{"compound": "cubic CrMg6O8", "space_group": "Fm-3m, #225", "method": "r²SCAN+U", "remark": "has imaginary modes; without LO-TO splitting", "ω_max(Γ) [cm^-1]": 643}